Computed values

Task: estimate the r2SCAN+rVV10 result for ordered Hf0.5Zr0.5Cl3 [P-31m].
Answer: volume of the unit cell (8 atoms) 207.2 Å³

Task: estimate the rSCAN result for MnGa4 [Im-3m].
Answer: conventional cell volume 172.1 Å³ and number of formula units Z 2

Q: What does r2SCAN+U+rVV10 give for Fe(AsF3)2(AsF6)2 [P2_1/c]?
A: The unit-cell volume is 625.1 Å³ and the number of atoms in the cell is 46.

Task: estimate the r2SCAN+rVV10 result for Ag2Hg2GeO5 [P1].
Answer: volume of the unit cell 151.4 Å³, number of atoms in the cell 10 and volume per atom 15.14 Å³